Calculations on monoclinic Hf1 La1 Se3 in C2/m with r2SCAN+rVV10 yield a magnetic moment of 0.00 μB/formula unit.

With GGA-PBEsol, we obtain for tetragonal Ca2 Cr1 O4 in I4/mmm (remark: another spin order may be lower) a net moment of 1.83 μB per formula unit.

Calculations on monoclinic Br8 Cd1 Mg1 Sb4 Si1 in Cm with r2SCAN+rVV10 yield a net moment of 0.00 μB/formula unit.

With r2SCAN+rVV10, we obtain for orthorhombic Bi2 Cs1 Li1 Mg3 Se1 in Aem2 a net magnetic moment of 0.00 μB/formula unit.

Calculations on Tl2ReO6 in P42/mnm with r²SCAN yield a total spin moment of 0.00 μB/formula unit.

Calculations on SrMnCdP in P4/nmm with HSE (remark: another spin order may be lower) yield a net moment of 4.62 μB per formula unit.

Calculations on orthorhombic Cu2 S2 Se1 Si1 in Imm2 with r²SCAN yield a magnetic moment of 0.00 μB/formula unit.

Calculations on orthorhombic Cl5 Cs1 Li4 in Cmmm with r²SCAN yield a net moment per formula unit of 0.00 μB.